First-principles data

TmRhSn in P-62m, #189 was studied in r²SCAN, where its first-neighbor distance r(Rh–Sn) equals 2.73 angstrom and its first-neighbor distance r(Tm–Rh) equals 2.95 angstrom.